First-principles data

crystal & symmetry & theory & volume [Å³ per atom] \\
\hline
magnesium fluorosulfate & #147 & r2SCAN+rVV10 & 13.0 \\
BCaKN₂ & #119 & PET-MAD-S 1.6 (machine-learned potential) & 20.6 \\